Formula & Symmetry & Method & Result \\
\hline
UI2Br4 & P-1 & r2SCAN+rVV10 & theoretical lowest direct bandgap including spin-orbit interaction 0.51 eV \\
Rb3Sm2TmTe6 & C2/m & r2SCAN+rVV10 & me* 0.49 m_e \\